First-principles data

According to r²SCAN, BiRuTcO6 (space group P312, trigonal) has an incompressibility of 145 GPa.
According to r²SCAN+rVV10, CrSeS (space group P-6m2, hexagonal) has an incompressibility of 40 GPa.
According to r²SCAN, CaY3Ni8 (space group R3m, rhombohedral) has an incompressibility of 122 GPa.
According to r²SCAN+rVV10, PbCu2HgTe2S2 (space group C2, monoclinic) has an incompressibility of 57 GPa.
According to rVV10, Nb3ReS8 (space group R3m, rhombohedral) has an incompressibility of 55 GPa.
At the r²SCAN level, Sc2Pd3Au2 (space group C2/m, monoclinic) shows an incompressibility of 143 GPa.
At the r²SCAN level, Au2HfAl (space group P63/mmc, hexagonal) shows an incompressibility of 156 GPa.
As measured, MnSiO3 (P21/c) has a bulk modulus of 102 GPa (clinopyroxene P21/c). According to r²SCAN+D4, MnSiO3 (space group P21/c, monoclinic) has an incompressibility of 81 GPa.
At the r²SCAN+rVV10 level, Y6ZnTe3Se2 (space group C2/m, monoclinic) shows an incompressibility of 68 GPa.
According to r²SCAN, Nb2W3Mo4 (space group P-3m1, trigonal) has an incompressibility of 267 GPa.
According to PET-OMat-S (machine-learned potential), Sc2TaC2 (space group C2/c, monoclinic) has an incompressibility of 126 GPa.
According to r²SCAN, Ti6NbCN6 (space group R3m) has an incompressibility of 296 GPa.
According to MACE-MPA-0 (machine-learned potential), Cs2CuAuCl6 (space group I4/mmm, tetragonal) has an incompressibility of 14 GPa.
At the r²SCAN level, CaCoPdSi2 (space group I-4m2) shows an incompressibility of 110 GPa.
According to PET-MAD-S 1.6 (machine-learned potential), Y5ZrZn6 (space group Immm, orthorhombic) has an incompressibility of 66 GPa.
According to r²SCAN, SmCuS2 (space group P21/c, monoclinic) has an incompressibility of 84 GPa.
According to r²SCAN, Gd2Co2Al (space group Immm, orthorhombic) has an incompressibility of 79 GPa.
At the HSE06 level, YAgCu (space group I4mm, tetragonal) shows an incompressibility of 76 GPa.
At the GGA-PBEsol level, In5As3S2O (space group Pmm2) shows an incompressibility of 37 GPa.
According to r²SCAN+rVV10, La6AlSe5 (space group C2/m) has an incompressibility of 67 GPa.
At the r²SCAN level, SiTe (space group R3m, rhombohedral) shows an incompressibility of 38 GPa.
According to r²SCAN, TaVWRu (space group F-43m, cubic) has an incompressibility of 264 GPa.
According to r²SCAN+rVV10, Cs3Na2SnP3 (space group Cmce, orthorhombic) has an incompressibility of 23 GPa.
According to r²SCAN, Ni3Pt4 (space group R3, rhombohedral) has an incompressibility of 217 GPa.